First-principles data

crystal	symmetry	theory	volume of the unit cell [Å³]	number of atoms in the cell	volume per atom [Å³]
Zr₆TaRh₅	Immm	DFT-r2SCAN	430.6	24	17.94